Crystal  Symmetry  System  Functional  Remark  Result
neodymium ruthenium silicide (NdRu3Si2)  P6/mmm  spin polarization neglected  PBE  4f levels left out  calculated band gap 0.00 eV
zinc-blende AlAs  F-43m  biaxially strained by +0.75% in the (110) plane  PBE  -  lowest optical phonon at the zone centre (negative if imaginary) 339.8 cm⁻¹
Ti2ZrN3I3  Pmm2  -  PBE  -  formation energy -1.23 eV/atom
NaCl-type CsF  -  -  HSE06  -  calculated smallest direct gap 7.499 eV